Calculated properties

r²SCAN+rVV10 gives SrAgSbTe3 (P21/m) an average electron effective mass of 0.26 m_e.
r²SCAN+rVV10 predicts that triclinic C20H12AgN3O3 (P-1) has an average electron effective mass of 2.60 m_e.
BLYP+D3 gives HP1-SiS2 (+2.4% shear strain between [010] and [100]) (remark: doubtful) an average electron effective mass of 0.62 m_e.
r²SCAN+rVV10 predicts that trigonal PtSn4S10 (P-3m1) has an average electron effective mass of 0.51 m_e.